First-principles data

ScIr2Ga (P4/mmm), (001) surface, ending in half a plane of ScGa over 2 Ir; DFT-r2SCAN; vacuum work function: 3.03 eV
HfSn2S6, Ga incorporated on the Sn sublattice (Ga_Sn) in a sheet, site fraction 1/8; TM; vacuum work function: 6.91 eV
ZrAl2Ge (I4/mmm), (101) surface; DFT-r2SCAN; vacuum work function: 4.28 eV
Fe2NiB (Pnma), (010) surface; DFT-r2SCAN; vacuum work function: 3.77 eV
CoGa3(001) surface (P4_2/mnm, No. 136), top layer CoGa, then Ga; DFT-r2SCAN; vacuum work function: 4.58 eV
L12 Fe3Ni(221) surface; DFT-r2SCAN; vacuum work function: 4.40 eV
Ba2NiIrIn4(100) surface (Amm2, No. 38), top layer In, then BaNi; DFT-r2SCAN; vacuum work function: 3.82 eV
Pu2C3-type La2C3(100) surface, top layer 4 C, then La2C; DFT-r2SCAN; vacuum work function: 3.14 eV
RuNb3S6 (P6322), (0001) surface, ending in Ru over 3 S; DFT-r2SCAN; vacuum work function: 3.67 eV
TaRuRhZn(100) surface (F-43m, No. 216), top layer a half-occupied layer of TaZn, then RuRh; DFT-r2SCAN; vacuum work function: 3.92 eV
HfTi2Nb3(151) surface (Cmmm, No. 65); DFT-PBEsol; vacuum work function: 4.09 eV
U2Ru5In(201) surface (Pbam, No. 55); DFT-r2SCAN; vacuum work function: 3.95 eV
Ba2Cu2CrF12(1-10) surface (P-1, No. 2), top layer F, then F, F and Cu; DFT-r2SCAN; vacuum work function: 6.91 eV
PrRh2P2(101) surface (P4/nmm, No. 129), top layer P, then Rh; DFT-r2SCAN; vacuum work function: 4.40 eV
Dy2Ni2Cu(011) surface (Immm, No. 71), NM calculation; DFT-r2SCAN; vacuum work function: 2.94 eV
ZnMnScS4(101) surface (Imma, No. 74), top layer a half-occupied layer of S, then Zn; DFT-r2SCAN; vacuum work function: 6.27 eV